Computed values

| Formula | Symmetry | Functional | Remark | Enthalpy of formation [eV atom⁻¹] |
|---|---|---|---|---|
| C16Co2F24Se8 | P-1 | r2SCAN | doubtful: it includes the strain energy of another functional's geometry | -1.06 |